Interstitial O next to interstitial O in cubic Y2O3 (Ia-3) was studied in PBE0, where its (2+/+) level relative to the valence band maximum equals 0.78 eV, its (+/0) level relative to the valence band maximum equals 1.27 eV and its (0/2-) level relative to the valence band maximum equals 2.31 eV.
A native Sb interstitial in InAl₂Sb₃ (No. 9) was studied in r2SCAN+rVV10 with HSE06 band edges (remark: further charges may be stable), where its (0/-) level relative to the valence band maximum equals 0.68 eV and its (0/-) level's depth below the conduction band minimum equals 0.94 eV.
Within DFT-HSE06, a native O interstitial in monoclinic La₂SiO₅ is found to have a (2+/+) level relative to the valence band maximum of 0.50 eV, a (2+/+) level's depth below the conduction band minimum of 5.73 eV, a (+/0) level relative to the valence band maximum of 1.01 eV, a (+/0) level's depth below the conduction band minimum of 5.22 eV, a (0/2-) level relative to the valence band maximum of 3.11 eV and a (0/2-) level's depth below the conduction band minimum of 3.13 eV.
Within DFT-HSE06, S-site Cl in DyPS₄ (No. 142) (site 32g at 0.09 0.11 0.0) (remark: 4f levels left out) is found to have a (+/-) level relative to the valence band maximum of 1.84 eV and a (+/-) level's depth below the conduction band minimum of 1.37 eV.
Interstitial Cu in GaF3 (R-3c) was studied in DFT-HSE06 (remark: further charges may be stable), where its (2+/+) level relative to the valence band maximum equals 3.86 eV and its (2+/+) level's depth below the conduction band minimum equals 3.89 eV.
S-site N in SrSc₂S₄ (No. 62) (site 4c at 0.09 0.25 0.57) was studied in r2SCAN with HSE06 band edges (remark: further charges may be stable), where its (2+/-) level relative to the valence band maximum equals 0.37 eV and its (2+/-) level's depth below the conduction band minimum equals 1.96 eV.
Sn on Ga's site next to a vacancy of In in InGaZnO4 (P2/m) (an ordered alloy) was studied in PBE0 (remark: the host may rearrange around Sn_Ga–v_In(+1); Sn_Ga–v_In(-1) can rearrange into a lower defect; Sn_Ga–v_In can rearrange into a lower defect), where its (+/-) level relative to the valence band maximum equals 1.52 eV.
A native O interstitial in Zr₅Ti₇O₂₄ (No. 7) was studied in r2SCAN with HSE06 band edges, where its (+/0) level relative to the valence band maximum equals 1.14 eV, its (+/0) level's depth below the conduction band minimum equals 3.70 eV, its (0/2-) level relative to the valence band maximum equals 2.23 eV and its (0/2-) level's depth below the conduction band minimum equals 2.61 eV.
A native Ge interstitial in Ca₅Ge₃O₁₁ (No. 2) was studied in DFT-HSE06 (remark: further charges may be stable), where its (4+/2+) level relative to the valence band maximum equals 1.74 eV, its (4+/2+) level's depth below the conduction band minimum equals 3.45 eV, its (2+/0) level relative to the valence band maximum equals 3.27 eV and its (2+/0) level's depth below the conduction band minimum equals 1.92 eV.
Hg-site Li in Cu₂HgGeSe₂S₂ (No. 5) was studied in r2SCAN with HSE06 band edges, where its (0/-) level relative to the valence band maximum equals 0.02 eV and its (0/-) level's depth below the conduction band minimum equals 0.74 eV.
N-site Si in Ba₂NH (No. 166) was studied in DFT-HSE06, where its (3+/2+) level relative to the valence band maximum equals 1.06 eV and its (3+/2+) level's depth below the conduction band minimum equals 0.93 eV.
Within r2SCAN with HSE06 band edges, a H interstitial defect in Ba₂TiSnO₆ (No. 225) (remark: further charges may be stable) is found to have a (+/0) level relative to the valence band maximum of 3.62 eV and a (+/0) level's depth below the conduction band minimum of 0.86 eV.